Computed values

Compound	Symmetry	Functional	Magnetization M [μ_B/atom]
rhombohedral Ba₃Si₂O₄Te₃	R3m, #160	r2SCAN	0.00
Rb2CuInCl6	Fm-3m	r2SCAN	0.00